Calculated properties

Crystal & Space group & Functional & Site magnetic moment (max.) [Bohr magnetons] & Saturation magnetization [T] & Energy change from FM to the most stable non-FM ordering [meV per magnetic atom] \\
\hline
FeMo$_2$O$_7$ & C2/c, no. 15 & r2SCAN+U & 3.47 & 0.00 & -1 \\